compound	symmetry	case	method	formation energy per atom [eV atom⁻¹]
Hf0.875Nb0.125O2	P2_1/c	disordered solid solution	r2SCAN meta-GGA	-3.7